DFT results

MACE-MPA-0 (machine-learned potential) predicts that Z-phase TaCrN (+0.75% equibiaxial strain in (001)) has a lowest optical phonon at the zone centre (negative if imaginary) of 71.29 cm⁻¹.
DFT-r2SCAN gives rhombohedral Zn5SeTe4 [No. 166] a density of 6.755 g/cm³, a mean distance to the nearest neighbour of 2.800 Å, a lattice constant a of 3.971 Å, a lattice constant c of 49.49 Å and a mean distance from the Zn site to its 6 nearest neighbours of 2.825 Å.